Simulation summary

At the r2SCAN meta-GGA level, Ba6Zn5Ga in Cmmm shows a wavelength (dip in reflectance) of 700 nm and a reflectance (dip in reflectance) of 56 %.

At the G₀W₀@r2SCAN (with r2SCAN's spin-orbit coupling added) level, InAl3Te6 in P3_1 shows a computed least direct gap by G0W0 with spin-orbit coupling of 2.03 eV and a computed excess of the least direct gap over the band gap by G0W0 with spin-orbit coupling of 0.00 eV.

According to r2SCAN meta-GGA, Sr2Ga3Al4Ge in P-4m2 has an elastic constant (C11) of 87.3 GPa, an elastic constant (C12) of 57.0 GPa, an elastic constant (C13) of 31.6 GPa, an elastic constant (C33) of 127 GPa, an elastic constant (C44) of 48.8 GPa and an elastic constant (C66) of 31.1 GPa.

According to r2SCAN meta-GGA, La5RuSi2 in Pbam (remark: metallic, and in good metals electrons carry most of the heat) has a bulk over shear modulus of 2.14, a longitudinal sound speed of 3.74 km/s, a transverse sound speed of 2.01 km/s, a mean sound speed of 2.24 km/s, a Debye temperature of 219 K and a minimum lattice thermal conductivity of 0.46 W/(m K).

According to DFT (PBEsol), Mg3Ag2Zn in Cmmm has a density of states within about 0.2 eV of the Fermi level of 0.277 states/eV per atom, a Drude plasma energy (mean over directions) of 7.726 eV and a resistivity times mean free path, ρλ (mean over directions) of 10.24 10⁻¹⁶ Ω m².

At the DFT (PBEsol) level, the KGeVCl6(11-20) surface in P312 (6.5 Å slab) shows a surface ionization energy of 5.25 eV.

According to PET-OMat-S (machine-learned potential), NbVB in I4/mmm has a lowest optical phonon at the zone centre (negative if imaginary) of 173.1 cm⁻¹.

At the r2SCAN meta-GGA level, Sc2Si in Pnma shows a formation energy of -0.66 eV/atom.

According to DFT (PBEsol), MnCoPtAl in F-43m has a magnetic moment of 1.25 μB/atom.

According to r2SCAN meta-GGA, MgCd3Nb4Bi4 in Amm2 has a volume of 23.1 Å³/atom.

According to r2SCAN+U, KMn6(P3O10)(P2O7)2 in P2_1/m has an electron density of states mass of 0.49 m_e, an effective density of conduction states at 300 K of 8.6e+18 per cm³, a distance to the next conduction band of its spin of 0.05 eV, a hole mass of 38 m_e, a hole density of states mass of 14 m_e and an effective density of valence states at 300 K of 1.3e+21 per cm³.

According to PBEsol+DMFT, Nb3NiO8 in Cm (at the lattice parameters of V3NiO8) has a largest lasting moment of a d shell in the paramagnet of 1.822 μB and a largest instantaneous moment of a d shell of 1.902 μB.

According to r2SCAN meta-GGA, Ni2Zn13 in P-1 has a mean Bader charge (Ni) of -0.36 e and a mean Bader charge (Zn) of 0.06 e.

According to r2SCAN meta-GGA, BaGe7P12 in R-3 (300 K) has a lattice thermal conductivity of 3.5 W/(m K), an isotopically pure lattice thermal conductivity of 3.6 W/(m K), a lattice thermal conductivity in 100 nm grains of 2.2 W/(m K), a lattice thermal diffusivity of 2.1 mm²/s, an isochoric heat capacity of 1.66 MJ/(m³ K) and a heat capacity weighted anharmonic linewidth percent of frequency of 1.1.

According to r2SCAN meta-GGA, V12AlSn3 in Pmmm has a computed band gap of 0.00 eV.

According to r2SCAN meta-GGA, ZnAuO2 in R-3m has an absorption of a small sphere in water (400 to 700 nm) of 30 μm²/μm³ and an absorption of a small sphere in water (700 to 1350 nm) of 18 μm²/μm³.

At the r2SCAN meta-GGA level, Y3CrPt12 in P4/mmm shows a mean Bader basin volume (Y) of 12.1 Å³, a mean Bader basin volume (Cr) of 9.7 Å³ and a mean Bader basin volume (Pt) of 18.3 Å³.

According to r2SCAN+rVV10, C2H6AlCl3Se in Pbcm has an electron effective mass of 1.30 m_e.

At the CAM-B3LYP level, Lu2Zr2S7 in Fd-3m (at the lattice parameters of La2Zr2S7) shows a computed smallest direct gap of 4.308 eV.

According to HSEsol, hexagonal close-packed magnesium has an elastic constant C33 of 73.7 GPa, an elastic constant C44 of 22.8 GPa and an elastic constant C66 of 17.9 GPa. As measured, it has a C33 of 61.7 GPa (hcp, single crystal, 298 K), a C44 of 16.67 GPa (hexagonal close-packed, single crystal, shear modulus in slip system, equal to 1/s44) and a C66 of 16.8 GPa (hcp, single crystal, from (c11-c12)/2).

According to HISS, the In2Al3P2As3(100) surface in C2 (9.1 Å slab) has a computed smallest direct gap of 1.938 eV.

According to HSE06 hybrid DFT, CaHg2ZnS4 in P3m1 has a computed band gap of 1.38 eV.

According to r2SCAN+rVV10 with HSE06 band edges, a CsCl-type YAg(110)/tetragonal WO3(001) stack (remark: this method failed a lab check: a barrier's change between two metals on one substrate) has an electron barrier of -0.85 eV and a hole barrier of 2.51 eV.

At the DFT (PBEsol) level, MgSbS2I in C2/m shows an electron effective mass of 0.34 m_e.